Task: estimate the r²SCAN+rVV10 result for Tl4SnSe3 in I4/mcm.
Answer: intensity reflection coefficient at 450 nm 54 %, intensity reflection coefficient at 550 nm 50 %, intensity reflection coefficient at 633 nm 48 % and intensity reflection coefficient at 650 nm 48 %

Q: What does r²SCAN give for AsFO4Th in No. 12?
A: The ω_max is 997 cm-1, the highest LO phonon frequency at Γ is 997 cm-1, the DOS-weighted average phonon frequency ωav is 352 cm-1, the θD (from mean phonon frequency) is 676 K, the width of the largest phonon bandgap is 207 cm-1 and the zero-point energy (ZPE) is 65.5 meV per atom.